DFT results

| Formula | Symmetry | Method | Magnetization M [μ_B/atom] |
|---|---|---|---|
| Ba2CoSbO6 | C2/m | r²SCAN+U | 0.0 |
| Li2VO2 | P-3m1 | DFT (r2SCAN) | 0.0 |
| Hg2SiF6 | P212121 | r²SCAN+rVV10 | 0.0 |
| Ti2Mo2SnC3 | P3m1 | DFT (r2SCAN) | 0.0 |
| Ta2Pb15S3 | P-6m2 | r²SCAN+rVV10 | 0.0 |
| BaAl2Ge2 | Pnma | DFT (PBE) | 0.0 |
| NaMnCrO4 | Imma | DFT (PBE) | 0.0 |
| zinc-blende ZnSe | F-43m | hybrid DFT (HSE06) | 0.0 |
| ScC2O3 | C2/m | r²SCAN+rVV10 | 0.0 |
| Co7Ir | Fm-3m | DFT (PBE) | 1.5 |
| cryolite-type sodium hexafluoroindate | - | DFT (PBE) | 0.0 |
| manganese copper nitride | P4/mmm | DFT (r2SCAN) | 0.0 |
| Ta2Co3Si | P63/mmc | DFT (r2SCAN) | 0.1 |
| Bi2Sb2Si2Se3 | P-3m1 | r²SCAN+D4 | 0.0 |
| rock salt mercuric oxide | - | optB86b-vdW | 0.0 |
| RbMg3Co2In6 | P6/mmm | DFT (r2SCAN) | 0.0 |